Calculated properties

r2SCAN+rVV10 gives La4Bi2S9 (space group Pnma) a calculated energy gap of 1.3 eV. r2SCAN with HSE06 band edges gives Ba₃Ir(CN)₃ (space group P6₃/m) (remark: only lower bounds) a p-type doping limit above the VBM of -0.17 eV. BEEF-vdW gives SnGe3Si6 (space group Imm2) a mean atomic volume of 23 Å³/atom. r²SCAN predicts that lanthanum disilicide (LaSi₂) (space group C2/m) has an imaginary part of the interband dielectric function at 3 eV of 15 and an imaginary part of the interband dielectric function at 5 eV of 9.9. r²SCAN predicts that strontium thiogallate (SrGa₂S₄) (space group I422) (at a temperature of 300 K) has a third-order anharmonic force in classically sampled thermal configurations as a percent of the harmonic force of 18, a four-phonon scattering as a percentage of all scattering of heat-carrying phonons of 10 and an off-diagonal contribution to lattice thermal conductivity in percent of 4. r²SCAN predicts that La₂Mg₂Ni₁₅ (space group R3̄m) has an average QTAIM atomic volume of La of 19.4 Å^3, an average QTAIM atomic volume of Mg of 5.3 Å^3 and an average QTAIM atomic volume of Ni of 13.5 Å^3. r²SCAN predicts that Tb5Au2Bi (space group I4/mcm) has an average QTAIM atomic volume of Tb of 21.1 Å^3, an average QTAIM atomic volume of Au of 33.8 Å^3 and an average QTAIM atomic volume of Bi of 42.8 Å^3. r2SCAN+U shifted to the HSE06 gap gives monoclinic lithium iron(III) phosphate a photon energy hν at the 1 per micron onset of direct absorption of 4.00 eV, a calculated absorption onset relative to the band gap of 0.04 eV, a photon energy hν at the 10 per micron onset of direct absorption of 4.24 eV, an α at 589 nm (direct transitions only) of 0.00 per μm and an ideal PCE at 0.5 μm absorber thickness (direct transitions only) of 0.0 %. GW (G0W0@r2SCAN) predicts that ZnGeO3 (space group Pnma) has a calculated Eg (direct) of 4.45 eV, a quasiparticle weight at the valence band maximum of 0.78, a quasiparticle renormalization factor Z at the CBM of 0.84, a calculated SOC-corrected band gap of 4.45 eV and a calculated minimum direct band gap with spin-orbit coupling of 4.45 eV. r²SCAN gives Ca₅La (space group P4/mmm) a saturation magnetisation μ_0M_s of 0.076 T and a spin polarization ratio at the Fermi level of -14 %. r²SCAN predicts that SrCo₄B₄ (space group P4₂/n) has a saturation magnetisation μ_0M_s of 0.25 T and a spin polarization ratio at the Fermi level of 85 %. GGA-PBEsol predicts that the (110) ScZr₅Zn₄ surface (space group P4/mmm) (d_slab = 6.9 Å) has a γ_surf of 1.7 J m-2. r2SCAN shifted to the HSE06 gap predicts that thallium zinc phosphate (TlZnPO₄) (space group P2₁) has a photon energy hν at the 1 per micron onset of direct absorption of 5.25 eV, a calculated absorption onset relative to the band gap of 0.17 eV, a photon energy hν at the 10 per micron onset of direct absorption of 5.54 eV, an α at 589 nm (direct transitions only) of 0.00 per μm and an ideal PCE at 0.5 μm absorber thickness (direct transitions only) of 0.0 %. r²SCAN predicts that LaBSe₃ (space group Pna2₁) (remark: without LO-TO splitting) has a top zone-centre optical mode of 763 cm^-1. r2SCAN+U predicts that CdNi₂F₆ (space group P4₂/mnm) has a formation enthalpy of -2.3 eV/atom. SOGGA predicts that BeCu2GeSe4 (space group I-42m) has a DOS within ~0.4 eV of EF of 0.167 states/eV per atom. r2SCAN+rVV10 predicts that C₆H₁₅AgF₆N₃P (space group P1̄) has a bulk modulus B of 19 GPa. r²SCAN gives Ca₂Au₇Ge (space group P4̄m2) a principal EFG component Vzz at the Ca site of 2.73 ×10²¹ V/m², a Ca-site field-gradient asymmetry parameter of 0.12, a Ca quadrupolar coupling constant CQ (absolute value) of 2.69 MHz, a Ca NQR frequency ν_NQR (highest line) of 0.576 MHz, a principal EFG component Vzz at the Ge site of -5.68 ×10²¹ V/m² and a Ge-site field-gradient asymmetry parameter of 0.00. r²SCAN gives Co₂AuGe₄ (space group R3̄m) an elastic stiffness constant C11 of 194 GPa, an elastic stiffness constant C12 of 119 GPa, an elastic stiffness constant C13 of 79.5 GPa, an elastic stiffness constant C33 of 273 GPa, an elastic stiffness constant C44 of 41.8 GPa and an elastic stiffness constant C14 of -4.2 GPa. r2SCAN+U predicts that Ca₂CrHfO₆ (space group P2₁/c) has a magnitude of the Cr spin magnetic moment with spin-orbit coupling of 1.71 μ_B and a total ms (with SOC) of 2.00 μB per formula unit. r2SCAN+rVV10 gives AlSiSe (space group R3̄m) (temperature: 300) a lattice contribution to the thermal conductivity at 300 K, maximized over direction (Boltzmann equation, r2SCAN functional) of 36.02 W/(m·K), an isotopically pure average lattice thermal conductivity at 300 K (r2SCAN, BTE) of 27.30 W/(m·K), a Γ_4ph/Γ_total of heat-carrying phonons at 300 K (r2SCAN, BTE) of 8.0 %, a mean free path above which phonons carry half of the heat at 300 K (Boltzmann transport, r²SCAN) of 83.0 nm, a κL along a at 300 K (BTE, r2SCAN) of 36.02 W/(m·K) and a κL along b at 300 K (r2SCAN, phonon BTE) of 36.02 W/(m·K). SevenNet-l3i5 (machine-learned potential) gives ScCuAlSn (space group Pmmm) a bulk modulus B of 82 GPa. r2SCAN+SOC predicts that holes in YScO3 (space group Ibca) has a S at carrier concentration 1e+18 cm⁻³ and T = 300 K of 717 μV K⁻¹, a S at carrier concentration 1e+19 cm⁻³ and T = 300 K of 519 μV K⁻¹, a S at carrier concentration 1e+20 cm⁻³ and T = 300 K of 322 μV K⁻¹ and a S at carrier concentration 1e+21 cm⁻³ and T = 300 K of 135 μV K⁻¹. GGA-PBEsol gives TaCo₃Si₅ (space group I4̄m2) (remark: without LO-TO splitting) a top zone-centre optical mode of 396 cm^-1.